Simulation summary

Formula  Space group  Theory  Unit-cell volume (Z = 2) [Å³]  Volume per atom [Å³]
Y3InAs3  P4/nmm  r2SCAN  348.9  24.92